Simulation summary

formula, space group, functional, remark, result
Tb2SmLi3Te6, "C2/m, #12", r²SCAN+rVV10, 4f levels left out, energy above hull 0.0 meV/atom; density 6.03 g/cm³; formation energy with spin-orbit coupling -1.516 eV/atom
Al5RhCo4, "P4/mmm, #123", DFT (r2SCAN), -, bulk modulus 189 GPa